Computed values

crystal, symmetry, method, remark, result
CaMgLa2, Pmm2, DFT (LDA), -, unit cell volume (4 atoms) 122.4 Å³
CdAu(CN)3, P2_1/m, DFT-r2SCAN, -, unit cell volume (16 atoms) 286.9 Å³
Mn2Fe2HfZrSi4, C222, DFT-r2SCAN, -, unit cell volume 285.6 Å³; number of atoms in the cell 20
Y3GaO6, P-1, r2SCAN+U, -, unit cell volume 131.2 Å³; number of formula units Z 1
Co3ZnH, R3m, DFT-PBEsol, -, unit cell volume (hexagonal axes) 137.0 Å³; number of formula units Z 3; volume per atom 9.130 Å³
MnFeGa2, Fm-3m, PET-OMat-S (machine-learned potential), -, unit cell volume 204.9 Å³; number of formula units Z 4; volume per atom 12.81 Å³
NdN, P6_3/mmc, DFT-r2SCAN, -, unit cell volume (4 atoms) 79.68 Å³; volume per atom 19.92 Å³
NiAs-type CrSe, -, DFT-PBE, not the ground state, unit cell volume (Z = 2) 75.28 Å³